Calculated properties

Task: estimate the r2SCAN meta-GGA result for Pd2BaSi2 [Cmcm, #63].
Answer: TCR at 300 K 0.36 % per K, electrical resistivity at 77 K 5.0 μΩ-cm, 300 K resistivity of a 8 nm line along the most conductive of the three axes 42 μΩ-cm, electronic mean free path λ at T = 300 K weighted by contribution to the current 9.2 nm, transport relaxation time τtr (Drude model, 300 K) 14 fs and electronic heat conductivity λe at 300 K by the Wiedemann–Franz–Lorenz law 24 W/(m K)

Task: estimate the r2SCAN meta-GGA result for Ca4In2N [I41/amd].
Answer: TCR at 300 K 0.35 % per K, electrical resistivity at 77 K 7.8 μΩ-cm, 300 K resistivity of a 8 nm line along the most conductive of the three axes 46 μΩ-cm, electronic mean free path λ at T = 300 K weighted by contribution to the current 11 nm, transport relaxation time τtr (Drude model, 300 K) 18 fs and electronic heat conductivity λe at 300 K by the Wiedemann–Franz–Lorenz law 18 W/(m K)

Q: What does r2SCAN meta-GGA give for phi-In2Ag?
A: The TCR at 300 K is 0.34 % per K, the electrical resistivity at 77 K is 3.0 μΩ-cm, the 300 K resistivity of a 8 nm line along the most conductive of the three axes is 25 μΩ-cm, the electronic mean free path λ at T = 300 K weighted by contribution to the current is 8.0 nm, the transport relaxation time τtr (Drude model, 300 K) is 5.6 fs and the electronic heat conductivity λe at 300 K by the Wiedemann–Franz–Lorenz law is 56 W/(m K).

Q: What does PBEsol with spin–orbit coupling give for W7Ti [P4/mmm, #123]?
A: The TCR at 300 K is 0.38 % per K, the electrical resistivity at 77 K is 0.70 μΩ-cm, the 300 K resistivity of a 8 nm line along the most conductive of the three axes is 20 μΩ-cm, the electronic mean free path λ at T = 300 K weighted by contribution to the current is 23 nm, the transport relaxation time τtr (Drude model, 300 K) is 24 fs and the electronic heat conductivity λe at 300 K by the Wiedemann–Franz–Lorenz law is 130 W/(m K).

Task: estimate the r2SCAN meta-GGA result for beta-CuPd.
Answer: TCR at 300 K 0.36 % per K, electrical resistivity at 77 K 0.62 μΩ-cm, 300 K resistivity of a 8 nm line along the most conductive of the three axes 22 μΩ-cm, electronic mean free path λ at T = 300 K weighted by contribution to the current 35 nm, transport relaxation time τtr (Drude model, 300 K) 37 fs and electronic heat conductivity λe at 300 K by the Wiedemann–Franz–Lorenz law 200 W/(m K)

Q: What does r2SCAN meta-GGA give for SnCaLi [P-6m2, #187]?
A: The TCR at 300 K is 0.36 % per K, the electrical resistivity at 77 K is 9.7 μΩ-cm, the 300 K resistivity of a 8 nm line along the most conductive of the three axes is 86 μΩ-cm, the electronic mean free path λ at T = 300 K weighted by contribution to the current is 7.6 nm, the transport relaxation time τtr (Drude model, 300 K) is 14 fs and the electronic heat conductivity λe at 300 K by the Wiedemann–Franz–Lorenz law is 14 W/(m K).

Q: What does r2SCAN meta-GGA give for TiAsTe [Immm, #71]?
A: The TCR at 300 K is 0.38 % per K, the electrical resistivity at 77 K is 6.6 μΩ-cm, the 300 K resistivity of a 8 nm line along the most conductive of the three axes is 88 μΩ-cm, the electronic mean free path λ at T = 300 K weighted by contribution to the current is 22 nm, the transport relaxation time τtr (Drude model, 300 K) is 39 fs and the electronic heat conductivity λe at 300 K by the Wiedemann–Franz–Lorenz law is 14 W/(m K).

Q: What does r2SCAN meta-GGA give for CaCu5-type Cu5La [P6/mmm, #191]?
A: The TCR at 300 K is 0.35 % per K, the electrical resistivity at 77 K is 4.5 μΩ-cm, the 300 K resistivity of a 8 nm line along the most conductive of the three axes is 19 μΩ-cm, the electronic mean free path λ at T = 300 K weighted by contribution to the current is 5.1 nm, the transport relaxation time τtr (Drude model, 300 K) is 8.0 fs and the electronic heat conductivity λe at 300 K by the Wiedemann–Franz–Lorenz law is 32 W/(m K).

Q: What does PBEsol with spin–orbit coupling give for Pt2PdSr2 [Immm, #71]?
A: The TCR at 300 K is 0.35 % per K, the electrical resistivity at 77 K is 4.2 μΩ-cm, the 300 K resistivity of a 8 nm line along the most conductive of the three axes is 30 μΩ-cm, the electronic mean free path λ at T = 300 K weighted by contribution to the current is 16 nm, the transport relaxation time τtr (Drude model, 300 K) is 23 fs and the electronic heat conductivity λe at 300 K by the Wiedemann–Franz–Lorenz law is 35 W/(m K).

Q: What does r2SCAN meta-GGA give for Rh3YB2 [P6/mmm, #191]?
A: The TCR at 300 K is 0.37 % per K, the electrical resistivity at 77 K is 5.6 μΩ-cm, the 300 K resistivity of a 8 nm line along the most conductive of the three axes is 18 μΩ-cm, the electronic mean free path λ at T = 300 K weighted by contribution to the current is 5.0 nm, the transport relaxation time τtr (Drude model, 300 K) is 6.6 fs and the electronic heat conductivity λe at 300 K by the Wiedemann–Franz–Lorenz law is 24 W/(m K).

Task: estimate the r2SCAN meta-GGA result for HgPdLa [P-62m, #189].
Answer: TCR at 300 K 0.34 % per K, electrical resistivity at 77 K 11 μΩ-cm, 300 K resistivity of a 8 nm line along the most conductive of the three axes 41 μΩ-cm, electronic mean free path λ at T = 300 K weighted by contribution to the current 3.9 nm, transport relaxation time τtr (Drude model, 300 K) 8.2 fs and electronic heat conductivity λe at 300 K by the Wiedemann–Franz–Lorenz law 15 W/(m K)

Task: estimate the r2SCAN meta-GGA result for Sn4Ni3 [R-3m, #166].
Answer: TCR at 300 K 0.36 % per K, electrical resistivity at 77 K 1.2 μΩ-cm, 300 K resistivity of a 8 nm line along the most conductive of the three axes 16 μΩ-cm, electronic mean free path λ at T = 300 K weighted by contribution to the current 17 nm, transport relaxation time τtr (Drude model, 300 K) 18 fs and electronic heat conductivity λe at 300 K by the Wiedemann–Franz–Lorenz law 100 W/(m K)

Q: What does r2SCAN meta-GGA give for Hf3Si2 [P4/mbm, #127]?
A: The TCR at 300 K is 0.37 % per K, the electrical resistivity at 77 K is 5.5 μΩ-cm, the 300 K resistivity of a 8 nm line along the most conductive of the three axes is 43 μΩ-cm, the electronic mean free path λ at T = 300 K weighted by contribution to the current is 4.7 nm, the transport relaxation time τtr (Drude model, 300 K) is 11 fs and the electronic heat conductivity λe at 300 K by the Wiedemann–Franz–Lorenz law is 21 W/(m K).

Task: estimate the r2SCAN meta-GGA result for Ti2InC [P63/mmc].
Answer: TCR at 300 K 0.43 % per K, electrical resistivity at 77 K 1.0 μΩ-cm, 300 K resistivity of a 8 nm line along the most conductive of the three axes 18 μΩ-cm, electronic mean free path λ at T = 300 K weighted by contribution to the current 18 nm, transport relaxation time τtr (Drude model, 300 K) 31 fs and electronic heat conductivity λe at 300 K by the Wiedemann–Franz–Lorenz law 62 W/(m K)